DFT results

DFT-r2SCAN run on Cs4CdC16 [P-3m1] finished: cell volume (Z = 1) = 518.1 Å³, volume per atom = 24.67 Å³
DFT-r2SCAN run on Sr-Pd-Sn compound SrPd2Sn2 [P4/nmm] finished: cell volume (Z = 2) = 232.8 Å³
revTPSS run on cubic Cs2AgBiBr6 finished: cell volume (Z = 4) = 1463 Å³
SevenNet-l3i5 (machine-learned potential) run on Ti-Ta-Ga-Al compound Ti4TaGa4Al [C2/m] finished: cell volume (20 atoms) = 319.7 Å³